{"formula": "C₄H₁₄Cl₄CuN₂", "sg": "P2₁/c", "xc": "r2SCAN+rVV10", "NN N–H separation [angstrom]": 1.03, "NN H–C separation [angstrom]": 1.09, "NN H–Cl separation [angstrom]": 2.18, "NN Cu–Cl separation [angstrom]": 2.28}
{"formula": "a-Si-Y-O (cation ratio Si:Y = 74:26)", "xc": "r2SCAN+rVV10", "remark": "a learned potential made the glass; this method failed its lab check; its conductivities tend to be low", "Allen-Feldman thermal conductivity at 600 K [W m⁻¹ K⁻¹]": 0.895}
{"formula": "InPtSc₂", "sg": "P4/mmm", "xc": "r²SCAN", "number of electrons in occupied 5p states per In atom": 2.5, "occupied In 5p band centre relative to E_F [eV]": -2.64}
{"formula": "PdBi₈Si₇O₂₈", "sg": "P1", "xc": "r²SCAN", "G [GPa]": 38, "elastic modulus [GPa]": 92}
{"formula": "a-Sn-In-Al-Ga-O (cation ratio Sn:In:Al:Ga = 29:28:25:18)", "xc": "r2SCAN+rVV10", "remark": "a learned potential made the glass", "harmonic specific heat at 500 K [kJ/(kg K)]": 0.518, "harmonic specific heat at 600 K [kJ/(kg K)]": 0.537}
{"formula": "SnGe₇", "sg": "P4̄3m", "case": "(211)-oriented surface", "xc": "r²SCAN", "surface energy γ [J/m2]": 1.05}
{"formula": "SiSbH", "sg": "P3m1", "xc": "TASK", "conduction-band effective mass [m0]": 0.27}
{"formula": "YTi₀.₂₅V₀.₇₅O₃", "sg": "Pnma", "case": "random solid solution", "xc": "r2SCAN+U", "formation energy per atom [eV per atom]": -3.37}
{"formula": "SnLaSe", "sg": "I4/mmm", "xc": "r2SCAN+rVV10", "partial DOS of La 5d states at E_F per eV and La atom": 0.57, "partial DOS of La 4f states at E_F per eV and La atom": 0.072, "partial DOS of Sn 5s states at E_F per eV and Sn atom": 0.041, "partial DOS of Sn 5p states at E_F per eV and Sn atom": 0.64, "partial DOS of Se 4p states at E_F per eV and Se atom": 0.061}
{"formula": "amorphous antimony-selenium-sulfur (15 at.% Sb, 51 at.% Se and 34 at.% S)", "xc": "r2SCAN+rVV10", "remark": "a learned potential made the glass; this method failed its lab check; its conductivities tend to be low", "Allen-Feldman thermal conductivity at 600 K [W m⁻¹ K⁻¹]": 0.144}
{"formula": "PtBa", "sg": "P6₃/mmc", "xc": "r²SCAN", "principal component of the electric field gradient at the barium site [×10²¹ V/m²]": 11.1, "η of the EFG at Ba": 0.00, "Ba NQCC (absolute value) [MHz]": 63.6, "highest zero-field quadrupole resonance frequency of the Ba nuclei [MHz]": 31.8}
{"formula": "Al₄Y₅", "sg": "C2/m", "xc": "r²SCAN", "G [GPa]": 37.0, "elastic modulus [GPa]": 92.1, "Poisson's ratio (μ)": 0.24, "density ρ [g/cm3]": 3.89, "hydrostatic bulk modulus [GPa]": 59.0, "universal anisotropic index": 1.0}
{"formula": "Au₄Ca₂SrBa", "sg": "R3̄m", "xc": "r²SCAN", "C_abs/V of a small sphere in water (400–700 nm) [μm²/μm³]": 36, "C_abs/V of a small sphere in water (700–1350 nm) [μm²/μm³]": 6.4}
{"formula": "CrSrKF₆", "sg": "P3̄1c", "xc": "r2SCAN+U", "local magnetic moment on Cr [μ_B]": 2.42}
{"formula": "Mo₂WV", "sg": "P4/mmm", "xc": "r²SCAN", "ρλ product along the least favorable axis [×10⁻¹⁶ Ω m²]": 8.88}
{"formula": "Cu₂S (100) grown on MoO₃ (100)", "xc": "r2SCAN+rVV10 with HSE06 band edges", "E_v(Cu₂S) - E_v(MoO₃) [eV]": 2.40, "E_c(Cu₂S) - E_c(MoO₃) [eV]": 0.52}
{"formula": "K₂Ge₃As₃", "sg": "Pnnm", "xc": "r2SCAN+rVV10", "electron DOS mass m_de [m0]": 2.5, "effective density of states in the conduction band at 300 K [cm^-3]": 1e+20, "spacing of the two lowest CBs [eV]": 0.00, "m_h* [m0]": 3.4, "m_h* (DOS) [m0]": 5.3, "effective DOS N_v (T = 300 K) [cm^-3]": 3e+20}
{"formula": "Sr3Mn2ScO9", "sg": "P-3m1", "xc": "r2SCAN+U", "width of the photon-energy range with hyperbolic dispersion [eV]": 0.00, "mean imaginary part of the interband dielectric function from 800 to 2500 nm": 1.4}
{"formula": "C₁₀H₁₆O₂", "sg": "P2₁", "xc": "r2SCAN+rVV10", "number of electrons in occupied 2p states per C atom": 2.9, "occupied C 2p band center relative to the valence band maximum [eV]": -4.32, "number of electrons in occupied 1s states per H atom": 0.7, "occupied H 1s band center relative to the valence band maximum [eV]": -4.88, "number of electrons in occupied 2p states per O atom": 4.6, "occupied O 2p band center relative to the valence band maximum [eV]": -3.19}
{"formula": "C₁₆H₁₂N₂NiO₅", "sg": "P1̄", "xc": "r2SCAN+rVV10", "electron DOS mass m_de [m0]": 5.4, "effective density of states in the conduction band at 300 K [cm^-3]": 3.2e+20, "energy difference from the first conduction band to the next with the same spin [eV]": 0.07, "m_h* (DOS) [m0]": 19, "effective DOS N_v (T = 300 K) [cm^-3]": 2.1e+21, "splitting between the top valence band and the next same-spin band [eV]": 0.43}
{"formula": "W₁₀Mg₆Li₃NaN₂₀", "sg": "Pmm2", "xc": "r²SCAN", "density ρ [g/cm3]": 9.77, "decomposition energy ΔE_d (compound minus competing phases) [meV per atom]": 27, "cohesive energy [eV per atom]": 5.72, "total density of states (TDOS) at E_F [per eV per atom]": 0.20}
{"formula": "BiClF₈", "sg": "P1̄", "xc": "r2SCAN+rVV10", "energy separation ΔE to the next valence band [eV]": 0.01}
{"formula": "a-SiN₀.₄₇₁ (density 2.447 g/cm³)", "xc": "r2SCAN+rVV10", "remark": "a learned potential made the glass; this method failed its lab check; its conductivities tend to be low", "Allen-Feldman thermal conductivity at 600 K [W m⁻¹ K⁻¹]": 0.955}
{"formula": "CuYSTe", "sg": "R3̄m", "xc": "BEEF-vdW", "wavenumber of the lowest-lying optical phonon at the Brillouin zone centre (negative if imaginary) [1/cm]": 15.51}